Simulation summary

Within r2SCAN, SnGeS2 (space group Pmc21) is found to have an effective electron mass m_n* in the direction of lowest mass of 0.27 mₑ, a heaviest principal electron mass of 0.52 mₑ, a splitting between the lowest and next conduction bands at the conduction band minimum of 0.55 eV, a closest approach in energy of the next band to the lowest conduction band in the vicinity of the CBM of 0.26 eV, an energy separation between the CBM and the opposite-spin conduction band edge of 0.00 eV and a hole effective mass in the lightest direction of 0.24 mₑ.